Q: What does DFT-HSE06 give for P migration by the interstitial mechanism in SiO2 (P3221) (α-quartz, charge +1) (remark: The lowest form's or the saddle's largest moves, in the smaller cell and then in HSE06, add up to over 0.8 Å, so HSE06's value is less sure)?
A: The Em along [0 0 1] is 1.02 eV.

Q: What does r2SCAN+rVV10 on a learned potential's paths give for Sc migration by the interstitial mechanism in NiAs-type ScTe (P63/mmc) (path: the easiest)?
A: The migration energy barrier is 0.98 eV.